compound; symmetry; method; remark; result
BaSrZrTiO6; P4/nmm; DFT (r2SCAN); -; "volume of the unit cell 267.6 Å³; number of atoms in the cell 20"
MgCd2STe2; P3m1; DFT (PBEsol); -; "unit-cell volume 181.5 Å³; number of atoms in the cell 6"
cobalt tungsten phosphide (CoWP); Pnma; DFT (PBE); -; "cell volume V (Z = 4) 146.5 Å³; volume per atom 12.21 Å³"
CuAl2Se3I; Cm; DFT (r2SCAN); -; volume of the conventional unit cell (14 atoms) 355.5 Å³
K2MgCl2I2; I4/mmm; DFT-LDA; -; conventional cell volume (14 atoms) 406.6 Å³
ZrPtS3Te; P3m1; r2SCAN+D3(BJ); -; unit cell volume (6 atoms) 137.2 Å³
VMn; Pm-3m; DFT (r2SCAN); -; "unit cell volume (2 atoms) 26.34 Å³; volume per atom 13.17 Å³"
RbLiZnS2; C2/c; r2SCAN+D4+SOC; -; unit-cell volume (20 atoms) 440.9 Å³
calcium tantalum niobium oxide (CaTaNbO6); Cm; MACE-MPA-0 (machine-learned potential); -; "conventional cell volume 257.1 Å³; number of atoms in the cell 18"
La-Ti-Pd-Rh compound La2Ti4PdRh3; Amm2; DFT (r2SCAN); -; "conventional cell volume 402.7 Å³; number of formula units Z 2; volume per atom 20.14 Å³"
Y2Co2RhSn; C2/m; DFT (r2SCAN); doubtful: it relaxed to a cell whose proportions differ from the given one's by over 8%; "cell volume V (12 atoms) 221.4 Å³; volume per atom 18.45 Å³"
cadmium mercury sulfide (Cd2Hg3S5); R3m; DFT (r2SCAN); -; "volume of the unit cell (hexagonal axes) 776.3 Å³; number of formula units Z 3"
Sr2SbF; P42/mmc; DFT (r2SCAN); -; "cell volume 244.0 Å³; number of formula units Z 2"
Sc3Te4; R3m; r2SCAN+rVV10; -; "cell volume V (hexagonal axes) 603.3 Å³; number of formula units Z 3; volume per atom 28.73 Å³"
lanthanum scandium oxide (LaScO2); R-3m; SevenNet-l3i5 (machine-learned potential); -; "cell volume (hexagonal axes, Z = 3) 237.6 Å³; volume per atom 19.80 Å³"
Ni-Rh compound Ni8Rh; I4/mmm; DFT (r2SCAN); -; "conventional cell volume (18 atoms) 197.5 Å³; volume per atom 10.97 Å³"
europium iron phosphide (EuFe2P2); I4/mmm; CHGNet 0.3.0 (machine-learned potential); doubtful: it relaxed to a cell whose proportions differ from the given one's by over 8%; "unit-cell volume 154.2 Å³; number of formula units Z 2"
Sr2LaTaO6; P4/mmm; DFT (r2SCAN); -; volume of the conventional unit cell (10 atoms) 161.6 Å³
monazite-type bismuth orthophosphate; -; r2SCAN+rVV10; -; "conventional cell volume 293.0 Å³; number of formula units Z 4; volume per atom 12.21 Å³"
zinc vanadium oxide (Zn4V2O9); P-3c1; PBE+U; -; volume of the conventional unit cell (Z = 2) 317.7 Å³
titanium platinum silicide (TiPtSi); P63mc; DFT (r2SCAN); -; "volume of the conventional unit cell 92.11 Å³; number of formula units Z 2; volume per atom 15.35 Å³"
L12 Pt3Pd; -; DFT (r2SCAN); -; volume of the conventional unit cell (Z = 1) 60.64 Å³
Mg3Ru; P4/mmm; DFT (r2SCAN); -; unit cell volume (Z = 1) 71.88 Å³
titanium cadmium aluminum antimonide (TiCdAl38Sb40); P-42m; r2SCAN+rVV10; -; "volume of the unit cell 2348 Å³; number of atoms in the cell 80"
Au-Cu-Sn compound AuCu4Sn; F-43m; HSEsol; -; "volume of the unit cell 334.6 Å³; number of formula units Z 4"
zinc-blende aluminum monophosphide; -; GFN1-xTB (tight binding); -; "cell volume 172.0 Å³; number of atoms in the cell 8; volume per atom 21.50 Å³"
AlGa5As4Sb2; P1; PET-OMat-S (machine-learned potential); -; volume of the conventional unit cell (Z = 1) 308.8 Å³
Sc-Ta-Co compound Sc3TaCo4; Pmmm; DFT (r2SCAN); -; "unit cell volume 121.6 Å³; number of atoms in the cell 8; volume per atom 15.20 Å³"
B2 nickel monoaluminide; Pm-3m; DFT (r2SCAN); -; unit cell volume (Z = 1) 23.45 Å³
strontium zincate; Pnma; rigid-ion Morse (force field); -; "cell volume V 222.9 Å³; number of atoms in the cell 16"
NbP; P63/mmc; DFT (r2SCAN); -; "unit cell volume 63.70 Å³; number of atoms in the cell 4"
Ba-Mg-Ga compound BaMg3Ga2; C2/m; DFT (PBEsol); -; "cell volume 598.7 Å³; number of formula units Z 4; volume per atom 24.94 Å³"